Calculated properties

Formula & Space group & Method & Remark & Result \\
\hline
hexagonal Sc₄PbC₂Bi & P6̄m2 & r2SCAN meta-GGA & - & mean net atomic charge of Sc from Bader analysis 1.63 e; mean net atomic charge of Pb from Bader analysis -1.02 e; mean net atomic charge of C from Bader analysis -2.29 e; mean net atomic charge of Bi from Bader analysis -0.93 e \\
monoclinic Cd₃Zn₄SSe₆ & Cm & PET-MAD-S 1.6 (machine-learned potential) & - & formation energy per atom -0.82 eV/atom \\
monoclinic KSr₂SbCl₈ & P2/m & HSE06 hybrid DFT & - & theoretical band gap 3.92 eV \\
L21 Co₂FeSi & - & DFT (PBEsol) & doubtful & spin polarization ratio near the Fermi energy -66.33 % \\